Sc5Ga3N8 (space group Pmmm), same cell size and shape as Sc5In3N8
functional: HSE06
mean nearest-neighbor separation: 2.183 angstrom
average Ga-site bond length (6 nearest neighbors): 2.264 angstrom

Zr2SeS3 (space group C2/m), fluorine at the selenium position, growth conditions most conducive to defect formation
functional: r²SCAN+rVV10 with HSE06 band edges
defect formation energy of the +1 charge state for E_F at the valence band edge: -0.51 eV
defect formation energy of the 0 charge state for E_F at the valence band edge: 0.82 eV

Sn7GeAs8Se8 (space group P2), at 1 GPa
functional: rVV10
frequency of the lowest Γ-point optical mode (negative values denote imaginary frequencies): 21.99 cm^-1

Zr2TeSe2 (space group C2/c)
functional: r²SCAN
density of states at the Fermi level: 0.57 per eV per atom

YTiAs2 (space group R-3m)
functional: r²SCAN
mean atomic volume: 20.7 A^3/atom

Sb2Te2Se (0001) (R-3m) covered by BaCu2Se2 (101) (Pnma)
functional: r²SCAN+rVV10
W_sep: 0.361 J/m2
closest atomic contact across the interface: 2.71 angstrom

VPd (space group P4/mmm)
functional: PBEsol
mean atomic volume: 13.6 A^3/atom

Ba2CoRhGa6 (space group R-3m)
functional: r²SCAN
V_zz at the Ba nucleus: -4.68 ×10²¹ V/m²
EFG asymmetry (Ba): 0.00
modulus of the barium nuclear quadrupole coupling e²Qq/h: 26.7 MHz
Ba NQR frequency ν_NQR (highest line): 13.4 MHz
V_zz at the Co nucleus: -2.32 ×10²¹ V/m²
EFG asymmetry (Co): 0.14

NdMn6Ge6 (space group P6/mmm)
functional: r²SCAN
remark: 4f moments left out
relative change in magnetic moment per unit volumetric strain, (dM/M)/(dV/V): 1.22

K3Tb3ThSe8 (space group R-3m)
functional: r²SCAN+rVV10
remark: 4f levels left out
ΔE_hull: 24 meV/atom
crystal density: 5.23 g/cm³
formation energy E_f calculated with spin–orbit coupling (SOC): -2.019 eV atom⁻¹

EuAsO2I (space group P21/m)
functional: r²SCAN
magnetic moment at the Eu site: 6.73 Bohr magnetons

Y2Pt3AgSn4 (space group P-4m2)
functional: r²SCAN
density of states at the Fermi level: 0.37 per eV per atom

Ba2SrBN3 (space group P4/mmm)
functional: r²SCAN+SOC
remark: The undoped crystal's own electrons and holes change the coefficient by 10 μV/K or more up to 10¹⁸ per cm³ at 900 K, and the second set's often at heavier doping and lower temperature too. Those values hang on the gap, and on giving electrons and holes the same relaxation time. r2SCAN usually makes a gap too narrow
undoped Seebeck coefficient at 600 K: -244 μV K⁻¹
undoped Seebeck coefficient at 900 K: -166 μV K⁻¹

YMo2 (space group Fd-3m)
functional: r²SCAN
nearest-neighbour Mo–Mo distance: 2.76 angstrom
shortest Y–Mo bond length: 3.23 angstrom

Ba3Hg2Cd2As4 (space group P-3m1)
functional: WC
mean atomic volume: 27.5 A^3/atom

SrCuAs (space group P63/mmc)
functional: HSE06+SOC
undoped Seebeck coefficient at 300 K: 420 μV K⁻¹
undoped Seebeck coefficient at 600 K: 198 μV K⁻¹
undoped Seebeck coefficient at 900 K: 140 μV K⁻¹